{"compound": "AgORb3", "space_group": "Pm-3m", "method": "r2SCAN", "unit cell volume [Å³]": 173.9, "number of atoms in the cell": 5}
{"compound": "OsPdSb", "space_group": "F-43m", "method": "r2SCAN-L", "conventional cell volume (12 atoms) [Å³]": 227.3}
{"compound": "Co4FeZr", "space_group": "F-43m", "method": "MACE-MPA-0 (machine-learned potential)", "cell volume V (Z = 4) [Å³]": 310.9}
{"compound": "MgNb2O5", "space_group": "Cmcm", "method": "PET-OMat-S (machine-learned potential)", "unit cell volume (32 atoms) [Å³]": 466.7}
{"compound": "InGaAlP3", "space_group": "Imm2", "method": "PBE", "unit cell volume [Å³]": 272.5, "number of atoms in the cell": 12}
{"compound": "chromium arsenate (CrAsO4)", "space_group": "I4_1md", "method": "r2SCAN", "unit cell volume (Z = 4) [Å³]": 229.7}
{"compound": "CdSe2Zn", "space_group": "P3m1", "method": "r2SCAN", "cell volume V [Å³]": 412.9, "number of formula units Z": 4, "volume per atom [Å³]": 25.81}
{"compound": "AgMgPd2", "space_group": "Fm-3m", "method": "MACE-MPA-0 (machine-learned potential)", "conventional cell volume (16 atoms) [Å³]": 263.6}
{"compound": "GaNiS4Sb", "space_group": "P4_122", "method": "r2SCAN+rVV10", "unit cell volume [Å³]": 561.7, "number of atoms in the cell": 28, "volume per atom [Å³]": 20.06}
{"compound": "Zn2Gd", "space_group": "Fd-3m", "method": "PBEsol", "volume of the unit cell (Z = 8) [Å³]": 443.6, "volume per atom [Å³]": 18.48}
{"compound": "BBe2Ni", "space_group": "Pnma", "method": "PBE", "conventional cell volume [Å³]": 127.2, "number of atoms in the cell": 16}
{"compound": "GaIn3P4", "space_group": "P-43m", "method": "r2SCAN+rVV10", "cell volume [Å³]": 192.3, "number of formula units Z": 1}
{"compound": "YRuPO", "space_group": "P4/nmm", "method": "PBEsol", "unit cell volume (Z = 2) [Å³]": 121.3}
{"compound": "rock-salt germanium monosulfide", "method": "PBEsol", "conventional cell volume (Z = 4) [Å³]": 152.0}
{"compound": "AgCu5Sc4", "space_group": "Amm2", "method": "r2SCAN", "volume of the unit cell [Å³]": 326.6, "number of atoms in the cell": 20, "volume per atom [Å³]": 16.33}
{"compound": "SrZrO3", "space_group": "Pnma", "method": "MACE-MPA-0 (machine-learned potential)", "unit cell volume [Å³]": 287.3, "number of formula units Z": 4}
{"compound": "GeMg2O4Zn", "space_group": "P4mm", "method": "PBEsol", "unit cell volume [Å³]": 89.61, "number of formula units Z": 1, "volume per atom [Å³]": 11.20}
{"compound": "Hf3Si4C7", "space_group": "R3m", "method": "PBEsol", "conventional cell volume (hexagonal axes, Z = 3) [Å³]": 526.2, "volume per atom [Å³]": 12.53}
{"compound": "ilmenite AgSbO3", "space_group": "R-3", "method": "r2SCANh", "unit cell volume (hexagonal axes) [Å³]": 411.3, "number of atoms in the cell": 30}
{"compound": "AlO2STi4", "space_group": "P-6m2", "method": "r2SCAN", "cell volume V [Å³]": 99.58, "number of formula units Z": 1, "volume per atom [Å³]": 12.45}
{"compound": "As2Mg4Se", "space_group": "P-6m2", "method": "MACE-MPA-0 (machine-learned potential)", "volume of the unit cell [Å³]": 194.5, "number of formula units Z": 1}
{"compound": "Cd2Pb2Se3Te", "space_group": "P3m1", "method": "PBEsol", "cell volume [Å³]": 274.1, "number of formula units Z": 1, "volume per atom [Å³]": 34.27}
{"compound": "NaO2Pr", "space_group": "I4_1/amd", "method": "r2SCAN", "cell volume [Å³]": 254.9, "number of atoms in the cell": 16, "volume per atom [Å³]": 15.93}
{"compound": "AsBi3Te6", "space_group": "R3m", "method": "r2SCAN+D4", "volume of the unit cell (hexagonal axes) [Å³]": 1007, "number of formula units Z": 3}
{"compound": "AuCoCuIn", "space_group": "F-43m", "method": "LDA", "unit cell volume [Å³]": 225.1, "number of formula units Z": 4, "volume per atom [Å³]": 14.07}
{"compound": "yttrium oxybromide (YOBr)", "space_group": "P4/nmm", "method": "HSE06+D3", "unit-cell volume [Å³]": 115.2, "number of formula units Z": 2}
{"compound": "Cd7In3O2", "space_group": "Cmmm", "method": "MACE-MPA-0 (machine-learned potential)", "unit cell volume (Z = 2) [Å³]": 541.1, "volume per atom [Å³]": 22.55}
{"compound": "silver (Ag)", "space_group": "Fm-3m", "method": "LDA", "conventional cell volume [Å³]": 65.14, "number of atoms in the cell": 4}
{"compound": "NaO6OsU", "space_group": "P-31c", "method": "r2SCAN", "unit cell volume [Å³]": 223.2, "number of atoms in the cell": 18, "volume per atom [Å³]": 12.40}
{"compound": "wurtzite indium antimonide", "method": "LDA", "cell volume (Z = 2) [Å³]": 133.7}
{"compound": "AlCsHSb", "space_group": "R3m", "method": "PET-MAD-S 1.6 (machine-learned potential)", "volume of the conventional unit cell (hexagonal axes) [Å³]": 352.4, "number of atoms in the cell": 12}
{"compound": "As2Ga3P", "space_group": "I-4m2", "method": "PBEsol", "volume of the unit cell [Å³]": 261.3, "number of formula units Z": 2}